First-principles data

molybdenum chromium carbide Mo₂Cr₂C₃ (No. 12); DFT (PBEsol); density of states N(E) averaged over approximately E_F ± 0.2 eV 0.655 states/eV per atom
FeAl6Ge2 (P-62m); r²SCAN+rVV10; density of states N(E) averaged over approximately E_F ± 0.2 eV 0.288 states/eV per atom